DFT (r2SCAN) predicts that Nb2Rh5Pt5 [C2/m] has a ⟨q_Bader⟩(Nb) of 1.65 e, a ⟨q_Bader⟩(Rh) of -0.11 e and a ⟨q_Bader⟩(Pt) of -0.55 e.
DFT (r2SCAN) gives FeNi [C2/m] a ⟨q_Bader⟩(Fe) of 0.13 e and a ⟨q_Bader⟩(Ni) of -0.13 e.
DFT (r2SCAN) predicts that Gd3IO8 [Cmcm] has a ⟨q_Bader⟩(Gd) of 2.21 e, a ⟨q_Bader⟩(I) of 3.68 e and a ⟨q_Bader⟩(O) of -1.29 e.
r2SCAN+U gives K3Sr2NpO6 [C2/m] a ⟨q_Bader⟩(K) of 0.81 e, a ⟨q_Bader⟩(Sr) of 1.56 e, a ⟨q_Bader⟩(Np) of 2.59 e and a ⟨q_Bader⟩(O) of -1.36 e.
DFT (r2SCAN) gives Ra2MgF6 [I4/mmm] a ⟨q_Bader⟩(Ra) of 1.75 e, a ⟨q_Bader⟩(Mg) of 1.79 e and a ⟨q_Bader⟩(F) of -0.88 e.
DFT (r2SCAN) predicts that Hf2ZrNbN [P4/mmm] has a ⟨q_Bader⟩(Hf) of 1.00 e, a ⟨q_Bader⟩(Zr) of 1.14 e, a ⟨q_Bader⟩(Nb) of -1.09 e and a ⟨q_Bader⟩(N) of -2.04 e.
r2SCAN+rVV10 predicts that C12H10Br2Te [I41] has a ⟨q_Bader⟩(C) of -0.09 e, a ⟨q_Bader⟩(H) of 0.08 e, a ⟨q_Bader⟩(Te) of 1.30 e and a ⟨q_Bader⟩(Br) of -0.50 e.
DFT (r2SCAN) gives Ti3CO2 [Fddd] a ⟨q_Bader⟩(Ti) of 1.69 e, a ⟨q_Bader⟩(C) of -2.11 e and a ⟨q_Bader⟩(O) of -1.48 e.
r2SCAN+rVV10 predicts that C7H14AgF3O3S4Si [P21] has a ⟨q_Bader⟩(Ag) of 0.55 e, a ⟨q_Bader⟩(H) of 0.07 e, a ⟨q_Bader⟩(Si) of 2.92 e, a ⟨q_Bader⟩(C) of -0.27 e, a ⟨q_Bader⟩(O) of -1.39 e and a ⟨q_Bader⟩(S) of 0.93 e.
DFT (r2SCAN) predicts that Li2Sc2Au2InAl [P-4m2] has a ⟨q_Bader⟩(Li) of 0.84 e, a ⟨q_Bader⟩(Sc) of 1.52 e, a ⟨q_Bader⟩(Au) of -2.62 e, a ⟨q_Bader⟩(In) of -0.43 e and a ⟨q_Bader⟩(Al) of 0.96 e.
r2SCAN+rVV10 gives Y4AuBiSe2 [P2/m] a ⟨q_Bader⟩(Y) of 1.73 e, a ⟨q_Bader⟩(Au) of -2.06 e, a ⟨q_Bader⟩(Bi) of -1.72 e and a ⟨q_Bader⟩(Se) of -1.57 e.
DFT (r2SCAN) gives La3Mg7Al4 [C2/m] a ⟨q_Bader⟩(La) of 1.21 e, a ⟨q_Bader⟩(Mg) of 1.07 e and a ⟨q_Bader⟩(Al) of -2.77 e.
DFT (r2SCAN) predicts that Sr2Pd7 [R-3m] has a ⟨q_Bader⟩(Sr) of 1.39 e and a ⟨q_Bader⟩(Pd) of -0.40 e.
DFT (r2SCAN) predicts that CaPd7Sb2 [I4/mmm] has a ⟨q_Bader⟩(Ca) of 1.33 e, a ⟨q_Bader⟩(Pd) of -0.36 e and a ⟨q_Bader⟩(Sb) of 0.60 e.
DFT (r2SCAN) gives Er2Ni2In [P4/mbm] a ⟨q_Bader⟩(Er) of 1.45 e, a ⟨q_Bader⟩(Ni) of -1.12 e and a ⟨q_Bader⟩(In) of -0.67 e.
DFT (r2SCAN) gives Sc4FeIr [C2/c] a ⟨q_Bader⟩(Sc) of 1.33 e, a ⟨q_Bader⟩(Fe) of -2.11 e and a ⟨q_Bader⟩(Ir) of -3.21 e.
DFT (r2SCAN) gives GdBi2O4At [P4/mmm] a ⟨q_Bader⟩(Gd) of 2.21 e, a ⟨q_Bader⟩(Bi) of 1.80 e, a ⟨q_Bader⟩(O) of -1.31 e and a ⟨q_Bader⟩(At) of -0.58 e.
DFT (r2SCAN) predicts that LaYPd2As2 [P-3m1] has a ⟨q_Bader⟩(La) of 1.64 e, a ⟨q_Bader⟩(Y) of 1.83 e, a ⟨q_Bader⟩(Pd) of -0.73 e and a ⟨q_Bader⟩(As) of -1.00 e.
DFT (r2SCAN) predicts that Y3Zn3Al2 [Cmcm] has a ⟨q_Bader⟩(Y) of 1.53 e, a ⟨q_Bader⟩(Zn) of -1.50 e and a ⟨q_Bader⟩(Al) of -0.05 e.
DFT (r2SCAN) predicts that Ca2Rh3IrP4 [P-4m2] has a ⟨q_Bader⟩(Ca) of 1.40 e, a ⟨q_Bader⟩(Rh) of -0.38 e, a ⟨q_Bader⟩(Ir) of -0.49 e and a ⟨q_Bader⟩(P) of -0.29 e.
DFT (r2SCAN) predicts that CuGeF5 [Immm] has a ⟨q_Bader⟩(Cu) of 0.93 e, a ⟨q_Bader⟩(Ge) of 2.77 e and a ⟨q_Bader⟩(F) of -0.74 e.
DFT (r2SCAN) predicts that MgRuNbO6 [P42nm] has a ⟨q_Bader⟩(Mg) of 1.77 e, a ⟨q_Bader⟩(Ru) of 2.21 e, a ⟨q_Bader⟩(Nb) of 2.89 e and a ⟨q_Bader⟩(O) of -1.14 e.
r2SCAN+rVV10 predicts that Sb2O2(CO3) [Cm] has a ⟨q_Bader⟩(Sb) of 2.02 e, a ⟨q_Bader⟩(C) of 2.36 e and a ⟨q_Bader⟩(O) of -1.28 e.
DFT (r2SCAN) predicts that Sr2Ca2Pt3 [R-3m] has a ⟨q_Bader⟩(Sr) of 1.27 e, a ⟨q_Bader⟩(Ca) of 1.35 e and a ⟨q_Bader⟩(Pt) of -1.74 e.
DFT (r2SCAN) gives Hf3Zr3FeSn2 [P-62m] a ⟨q_Bader⟩(Hf) of 0.86 e, a ⟨q_Bader⟩(Zr) of 1.06 e, a ⟨q_Bader⟩(Fe) of -2.28 e and a ⟨q_Bader⟩(Sn) of -1.74 e.
DFT (r2SCAN) predicts that CaYIn4 [Pmmm] has a ⟨q_Bader⟩(Ca) of 1.30 e, a ⟨q_Bader⟩(Y) of 1.41 e and a ⟨q_Bader⟩(In) of -0.68 e.
DFT (r2SCAN) gives MgNi6In8 [R-3] a ⟨q_Bader⟩(Mg) of 1.57 e, a ⟨q_Bader⟩(Ni) of -0.59 e and a ⟨q_Bader⟩(In) of 0.24 e.
DFT (r2SCAN) gives YCr2Al20 [Fd-3m] a ⟨q_Bader⟩(Y) of 1.47 e, a ⟨q_Bader⟩(Cr) of -1.59 e and a ⟨q_Bader⟩(Al) of 0.09 e.
DFT (r2SCAN) gives Ca2Ag2Zn3 [C2/m] a ⟨q_Bader⟩(Ca) of 1.36 e, a ⟨q_Bader⟩(Ag) of -0.89 e and a ⟨q_Bader⟩(Zn) of -0.31 e.
DFT (r2SCAN) predicts that Fe3Si4 [C2/m] has a ⟨q_Bader⟩(Fe) of -0.11 e and a ⟨q_Bader⟩(Si) of 0.09 e.
DFT (r2SCAN) predicts that HfZr2Ni3PdAs4 [Pm] has a ⟨q_Bader⟩(Hf) of 1.72 e, a ⟨q_Bader⟩(Zr) of 1.59 e, a ⟨q_Bader⟩(Ni) of -0.17 e, a ⟨q_Bader⟩(Pd) of -0.51 e and a ⟨q_Bader⟩(As) of -0.97 e.
r2SCAN+U predicts that PbFePuO5 [C2/c] has a ⟨q_Bader⟩(Pb) of 1.47 e, a ⟨q_Bader⟩(Fe) of 1.83 e, a ⟨q_Bader⟩(Pu) of 2.64 e and a ⟨q_Bader⟩(O) of -1.19 e.